Calculations on cubic Al$_{2}$NiNb$_{3}$N (Fd$\bar{3}$m) with r2SCAN meta-GGA yield a mean Bader charge (Nb) of 0.88 e, a mean Bader charge (Ni) of -2.43 e, a mean Bader charge (Al) of 0.79 e and a mean Bader charge (N) of -1.77 e.
Calculations on monoclinic Cd$_{3}$LiPS$_{6}$ (Cc) with r2SCAN meta-GGA yield a mean Bader charge (Li) of 0.90 e, a mean Bader charge (Cd) of 0.96 e, a mean Bader charge (P) of 1.57 e and a mean Bader charge (S) of -0.89 e.